tin(IV) sulfide [R-3m, rhombohedral] by r2SCAN+rVV10 → incompressibility 36 GPa; vs lab value: SnS2 (P-3m1): bulk modulus = 27.9 GPa